Calculated properties

[r2SCAN] Cu2FeCl4 (I-42m): cell volume V = 306.6 Å³, number of atoms in the cell = 14
[r2SCAN] Al12MgSc3 (P4/mmm): unit cell volume = 273.8 Å³, number of formula units Z = 1, volume per atom = 17.11 Å³
[r2SCAN+rVV10] NaHoTe2 (R-3m): unit cell volume (hexagonal axes) = 369.0 Å³, number of formula units Z = 3
[PET-OMat-S (machine-learned potential)] FeMnTa2 (P4/mmm): cell volume (4 atoms) = 57.34 Å³
[r2SCAN] LiCu2 (P6/mmm): unit-cell volume = 37.01 Å³, number of formula units Z = 1, volume per atom = 12.34 Å³
[PBEsol] Mo2O6TiV (R3) (remark: doubtful: it relaxed to a cell whose proportions differ from the given one's by over 8%): unit cell volume (hexagonal axes) = 304.9 Å³, number of atoms in the cell = 30
[r2SCAN] Ag5Li5Mg2 (C2/m): volume of the conventional unit cell (Z = 2) = 404.6 Å³
[MS1] wurtzite AsB: volume of the conventional unit cell = 55.07 Å³, number of atoms in the cell = 4, volume per atom = 13.77 Å³
[r2SCAN] TiPd9Zn2 (P4/mmm): volume of the conventional unit cell = 175.4 Å³, number of formula units Z = 1
[r2SCAN] hcp Ti: unit cell volume (2 atoms) = 34.61 Å³
[SevenNet-l3i5 (machine-learned potential)] Mo3Ta4 (P6/mmm): cell volume (7 atoms) = 123.6 Å³
[PW91] SnSb (P4/mmm): unit cell volume (Z = 1) = 60.36 Å³, volume per atom = 30.18 Å³
[PBEsol] AgAu2Mg3 (P4/mmm): cell volume V = 104.5 Å³, number of atoms in the cell = 6, volume per atom = 17.41 Å³
[r2SCAN] Au3CuSc2 (P4mm): cell volume V (6 atoms) = 105.1 Å³
[EAM (force field)] Cu3NiPt4 (P4/mmm): volume of the conventional unit cell (8 atoms) = 101.9 Å³, volume per atom = 12.74 Å³
[PBE] NaNbSe2 (P6_3/mmc): cell volume V (Z = 2) = 166.1 Å³